[PBEsol+SOC] NiFeY₂ (P4/mmm): theoretical VBM–CBM gap = 0.00 eV
[DFT-HSE06] In₃BiTe₄ (I4/mmm): theoretical VBM–CBM gap = 0.00 eV
[DFT-r2SCAN] InAgPdLa (R3m): theoretical VBM–CBM gap = 0.00 eV
[SCAN] Cs₃Cl₂Br(101̄0) slab (P3̄m1), film 12.8 angstroms in thickness: theoretical VBM–CBM gap = 4.07 eV
[r2SCAN+rVV10] In₁₂P₁₀S₃ (Cmc2₁): theoretical VBM–CBM gap = 1.27 eV
[DFT-HSE06] Sn₂Mg₅Si₂ (Cmce): theoretical VBM–CBM gap = 0.00 eV
[DFT-PBEsol] Mo₂V₃Al₂ (R3̄m): theoretical VBM–CBM gap = 0.00 eV
[revTPSS] ordered Ta₀.₂₅Nb₀.₇₅S₂ (Imm2), under 3 GPa: theoretical VBM–CBM gap = 0.00 eV
[revPBE0] InNaTl₂F₆ (I4/m): theoretical VBM–CBM gap = 6.37 eV
[DFT-HSE06] Ba4PdP2 (I-42d): theoretical VBM–CBM gap = 0.99 eV
[SCAN0] Cd2SnSiP4 (I-4): theoretical VBM–CBM gap = 2.82 eV
[DFT-HSE06] Al₂Re₄Ce (Cmmm): theoretical VBM–CBM gap = 0.00 eV
[DFT-PBEsol] ZnAgCu₂ (P4/mmm), cell parameters taken from Pd₂AgZn: theoretical VBM–CBM gap = 0.00 eV
[DFT-r2SCAN] BiGaO2S (P4mm): theoretical VBM–CBM gap = 1.81 eV
[revM06] Al2PSb (R3m), at 1 GPa: theoretical VBM–CBM gap = 2.34 eV
[r2SCAN+SOC] Zn₄PtLa₅(101) slab (P4/mmm), film 14.5 angstroms in thickness: theoretical VBM–CBM gap = 0.00 eV
[HSE12] chalcopyrite zinc tin arsenide: theoretical VBM–CBM gap = 0.96 eV; vs experiment: band gap 0.67 eV
[DFT-HSE06] TiGaTl₂Cl₆ (P1̄): theoretical VBM–CBM gap = 2.45 eV
[WC] D022 Pd₃Ta (I4/mmm), biaxial ε∥ = -1.5%, (001) plane: theoretical VBM–CBM gap = 0.00 eV
[DFT-HSE06] TlZnSbCl6 (P312): theoretical VBM–CBM gap = 3.82 eV
[DFT-HSE06] InAl4NAs4 (R3m): theoretical VBM–CBM gap = 0.00 eV
[r2SCAN+SOC] Pt₄Mg₈YCaSr₂ (Cm): theoretical VBM–CBM gap = 0.00 eV
[BLYP] PtSi4C4Sn (P3m1): theoretical VBM–CBM gap = 0.00 eV
[DFT-HSE06] RuYH₄ (P2₁/c): theoretical VBM–CBM gap = 0.00 eV